According to r2SCAN, triclinic Na4O4Sn [P-1] has a rigidity modulus of 27 GPa and a Young's modulus of 68 GPa. At the r2SCAN level, Na3BiMg2O6 [C2/m] shows a rigidity modulus of 69.3 GPa, a Young's modulus of 169 GPa, a lateral contraction ratio ν of 0.22, a mass density of 5.09 g cm⁻³, a bulk modulus under hydrostatic loading of 98.5 GPa and a universal anisotropy index (5G_V/GR + KV/KR − 6) of 0.23.